First-principles data

## Mn2Co3Si (P6_3/mmc)
r2SCAN results
bulk modulus: 167 GPa

## AgTiF5 (Immm), p-type carriers
HSE06+SOC results
Seebeck coefficient at 900 K (doping 1e+18 per cm³): 843 μV/K
Seebeck coefficient at 900 K (doping 1e+19 per cm³): 645 μV/K
Seebeck coefficient at 900 K (doping 1e+20 per cm³): 446 μV/K
Seebeck coefficient at 900 K (doping 1e+21 per cm³): 246 μV/K